DFT results

At the r2SCAN meta-GGA level, CrB3 in R-3m, rhombohedral shows a unit cell volume (hexagonal axes) of 189.1 Å³ and a number of atoms in the cell of 24. According to PET-OMat-S (machine-learned potential), Ga4EuCsH4 in P2/m, monoclinic has a unit cell volume (10 atoms) of 184.9 Å³. According to r2SCAN+rVV10, Tl2Hg3Te4 in P21 has a unit cell volume of 580.5 Å³, a number of atoms in the cell of 18 and a volume per atom of 32.25 Å³. According to MACE-MPA-0 (machine-learned potential), Ga7P3As4 in R3m, rhombohedral has a unit cell volume (hexagonal axes) of 941.7 Å³ and a number of atoms in the cell of 42. At the SevenNet-l3i5 (machine-learned potential) level, Cu5Rh3 in Cmmm, orthorhombic shows a unit cell volume of 207.6 Å³ and a number of formula units Z of 2. At the optB88-vdW level, PdSb2 in Pa-3 shows a unit cell volume of 295.5 Å³, a number of formula units Z of 4 and a volume per atom of 24.62 Å³. According to r2SCAN meta-GGA, α-Mg4B2S6O25 has a unit cell volume (37 atoms) of 418.5 Å³. At the PET-MAD-S 1.6+D3(BJ) (machine-learned potential) level, silver vanadium trioxide in Fd-3m, cubic shows a unit cell volume (Z = 16) of 946.8 Å³. At the r2SCAN meta-GGA level, Zn3CdSeTe3 in Amm2, orthorhombic shows a unit cell volume of 457.9 Å³, a number of formula units Z of 2 and a volume per atom of 28.62 Å³. At the r2SCAN meta-GGA level, Sc5SbTe5 in C2/m, monoclinic shows a unit cell volume (Z = 2) of 603.7 Å³. At the r2SCAN+rVV10 level, PtHf2Se4TeS in Cm, monoclinic shows a unit cell volume (18 atoms) of 437.8 Å³. According to r2SCAN+D3(BJ), Ga2Al4P3Sb3 in Pm has a unit cell volume (Z = 1) of 291.1 Å³. At the r2SCAN meta-GGA level, ReMo2 in P-3m1, trigonal shows a unit cell volume of 45.99 Å³ and a number of atoms in the cell of 3. According to PET-OMat-S (machine-learned potential), dicesium tin hexaiodide double perovskite has a unit cell volume (36 atoms) of 1754 Å³. At the rev-vdW-DF2 level, MoTa2Nb in Fm-3m, cubic shows a unit cell volume of 275.3 Å³ and a number of formula units Z of 4. At the GFN1-xTB (tight binding) level, In7P6Sb in R3m, rhombohedral shows a unit cell volume (hexagonal axes) of 1155 Å³, a number of formula units Z of 3 and a volume per atom of 27.49 Å³. According to r2SCAN+rVV10, MoOBr2I2 in C2/m, monoclinic has a unit cell volume (12 atoms) of 333.2 Å³. According to r2SCAN+D3(BJ), HfZrPtTe6 in P3m1 has a unit cell volume of 261.6 Å³ and a number of atoms in the cell of 9. At the DFT (PBEsol) level, In3Ag2 in C2/m, monoclinic shows a unit cell volume of 211.1 Å³ and a number of formula units Z of 2. According to r2SCAN meta-GGA, GaZn2Au2 in Pmmn, orthorhombic has a unit cell volume of 175.3 Å³, a number of atoms in the cell of 10 and a volume per atom of 17.53 Å³. According to HSEsol, SnBa3CsCl3 in Pm-3m, cubic has a unit cell volume of 302.3 Å³ and a number of atoms in the cell of 8. At the r2SCAN meta-GGA level, Na2BaPu2O7 in I4/mmm shows a unit cell volume of 371.5 Å³ and a number of formula units Z of 2. According to r2SCAN+U, iron metagermanate in P1, triclinic has a unit cell volume of 101.5 Å³, a number of formula units Z of 2 and a volume per atom of 10.15 Å³. At the DFT (PBE) level, L12 ZrIr3 in Pm-3m shows a unit cell volume of 62.94 Å³ and a number of atoms in the cell of 4. At the r2SCAN+U level, Fe4NiLi3O8 in P1, triclinic shows a unit cell volume (Z = 2) of 289.6 Å³. According to r2SCAN meta-GGA, CaCeReH6 in F-43m has a unit cell volume (Z = 4) of 397.8 Å³. At the r2SCAN meta-GGA level, BiPd in Cmcm, orthorhombic shows a unit cell volume (Z = 4) of 171.9 Å³. According to optB88-vdW, GaRh4Mg2Si in P4/mmm, tetragonal has a unit cell volume (8 atoms) of 113.2 Å³. At the r2SCAN-L level, Ir6AgPt in P4/mmm, tetragonal shows a unit cell volume of 120.1 Å³, a number of formula units Z of 1 and a volume per atom of 15.01 Å³. At the WC level, NaCdP in P-6m2 shows a unit cell volume (3 atoms) of 71.85 Å³. According to r2SCAN+rVV10, Bi2Ca2Ba2O in I4/mmm, tetragonal has a unit cell volume of 433.9 Å³ and a number of formula units Z of 2. At the SOGGA level, AlRhIrMg in F-43m, cubic shows a unit cell volume (Z = 4) of 218.9 Å³ and a volume per atom of 13.68 Å³.